r2SCAN+U run on hexagonal CeUCl6 (space group P-6, No. 174) finished: net magnetization = 0.00 μB/atom
DFT-r2SCAN run on tetragonal Sc5Mg4 (space group I4/mmm, No. 139) (remark: the magnetic order is undecided) finished: net magnetization = 0.00 μB/atom
r2SCAN0 run on hexagonal LuCo3B2 (space group P6/mmm, No. 191) finished: net magnetization = 0.15 μB/atom
DFT-r2SCAN run on hexagonal Mn6GaGe (space group P-6m2, No. 187) finished: net magnetization = 0.72 μB/atom
DFT-r2SCAN run on K2Ni2NpSe4 (space group C2/m) finished: net magnetization = 0.11 μB/atom
AM05 run on tetragonal ordered ScZr0.5Ti0.5Au4 (space group I4/mmm, No. 139) finished: net magnetization = 0.04 μB/atom
DFT-r2SCAN run on orthorhombic Ti2Ag3 (space group Cmcm, No. 63) finished: net magnetization = 0.46 μB/atom
DFT-r2SCAN run on CaReO3 (space group R-3c) finished: net magnetization = 0.00 μB/atom